DFT results

Q: What does r2SCAN meta-GGA give for Al2Co2Th (No. 139)?
A: The total spin moment is 0.00 μB/formula unit.